Computed values

Compound; Space group; System; Method; Remark; max. stable charge state [e]
monoclinic ZrO2; P21/c; La on Zr's site next to interstitial H; DFT-HSE06; "the host may rearrange around La_Zr–H_i(+2); shallow levels aren't counted"; 2
4H-silicon carbide; -; complex formed by P replacing Si and Cl replacing C (PSi–ClC); DFT-HSE06; "Cl_C–P_Si(+4) may not be converged; shallow levels aren't counted"; 4